Simulation summary

alpha-Gd₂NCl₃ by r2SCAN => heat capacity Cv at 50 K 45.6 J/(mol K), heat capacity Cv at 100 K 89.4 J/(mol K), heat capacity Cv at 200 K 123.0 J/(mol K), heat capacity Cv at 298 K 135.0 J/(mol K), heat capacity Cv at 600 K 145.8 J/(mol K), heat capacity Cv at 1000 K 148.2 J/(mol K)
Ru₂Co₂Ni₃ (Cmmm, no. 65), in the unit cell of Fe₂Co₂Ni₃ by PBEsol+DMFT => electronic specific heat coefficient 75.81 mJ/(mol K²)